Simulation summary

Pd2Au (space group Immm) | EAM (force field) | unit cell volume 92.75 Å³ | number of formula units Z 2
TiGeO$_4$ (space group P$\bar{4}$2$_1$m, tetragonal) | MACE-MPA-0 (machine-learned potential) | unit cell volume (Z = 2) 121.8 Å³
SnZnTe$_2$ (space group P$\bar{6}$m2, hexagonal) | PBE+D3(BJ) | conventional cell volume 275.9 Å³ | number of formula units Z 2
Ca2Sn3 (space group Immm) | MACE-MPA-0 (machine-learned potential) | unit cell volume (Z = 2) 297.6 Å³
Mn$_2$NbGe (space group I4/mmm, tetragonal) | DFT (r2SCAN) | volume of the unit cell 121.9 Å³ | number of atoms in the cell 8
Ti$_2$HfCN$_2$ (space group I4/mmm, tetragonal) | PET-OMAD-S (machine-learned potential) | volume of the conventional unit cell (Z = 2) 124.2 Å³
Ru2ZrGa (space group P4/mmm) | DFT (r2SCAN) | unit cell volume 61.72 Å³ | number of formula units Z 1 | volume per atom 15.43 Å³
HfTi (space group Cmcm, orthorhombic) | DFT (r2SCAN) | unit-cell volume 158.9 Å³ | number of formula units Z 4
BiRuFe$_2$O$_6$ (space group R3, rhombohedral) | DFT-PBE | unit-cell volume (hexagonal axes, 30 atoms) 355.7 Å³
BaLaSi$_2$ (space group Amm2, orthorhombic) | DFT (r2SCAN) | unit cell volume (8 atoms) 229.9 Å³
Ag$_2$HgBr$_2$I$_2$ (space group P1, triclinic) | GFN1-xTB (tight binding) | cell volume (Z = 1) 247.3 Å³ | volume per atom 35.33 Å³
AlGeTaO6 (space group P42nm) | SevenNet-0 (machine-learned potential) | cell volume (Z = 2) 185.4 Å³ | volume per atom 10.30 Å³
LiCo$_3$Rh$_4$ (space group P$\bar{6}$m2, hexagonal) | DFT (r2SCAN) | unit cell volume (8 atoms) 101.3 Å³ | volume per atom 12.66 Å³
PbCdHf$_2$O$_6$ (space group R3, rhombohedral) | DFT (r2SCAN) | conventional cell volume (hexagonal axes, 30 atoms) 401.1 Å³
NaBa$_2$LaTi$_4$O$_{12}$ (space group I4/mmm, tetragonal) | DFT (r2SCAN) | volume of the unit cell (40 atoms) 487.6 Å³
Cs$_2$SnAs$_2$ (space group Ibam, orthorhombic) | r²SCAN+rVV10 | unit cell volume (Z = 4) 785.4 Å³ | volume per atom 39.27 Å³
Si$_4$Ge$_3$C (space group P$\bar{4}$3m, cubic) | DFT (LDA) | unit cell volume (Z = 1) 140.1 Å³ | volume per atom 17.51 Å³
HgIn$_2$Bi (space group Fm$\bar{3}$m, cubic) | r²SCAN+rVV10 | unit cell volume 442.6 Å³ | number of formula units Z 4
Tl2SnSb (space group P4mm) | DFT (r2SCAN) | unit-cell volume (4 atoms) 121.8 Å³ | volume per atom 30.45 Å³
In$_2$TeSe (space group P6$_3$mc, hexagonal) | PET-OMAD-S+D3(BJ) (machine-learned potential) | unit cell volume 241.3 Å³ | number of atoms in the cell 8
lithium hexafluorozirconate (space group C2/c, monoclinic) | DFT (r2SCAN) | volume of the unit cell 365.4 Å³ | number of atoms in the cell 36
Sc$_4$Pd$_5$Ag (space group P4/mmm, tetragonal) | DFT (r2SCAN) | unit cell volume 174.1 Å³ | number of formula units Z 1
CSi$_3$ (space group P2/m, monoclinic) | DFT (LDA) | cell volume (8 atoms) 115.6 Å³ | volume per atom 14.45 Å³
SnPtS4 (space group P2/m) | PBE+D3(BJ) | volume of the unit cell (Z = 1) 120.4 Å³